Task: estimate the G0W0@r2SCAN result for monoclinic Sr2P2Se6 (space group P21/c, No. 14).
Answer: minimum over k of E_c(k) − E_v(k) in r2SCAN-based G0W0 3.85 eV and E_g,dir − E_g (G0W0 on r2SCAN) 0.00 eV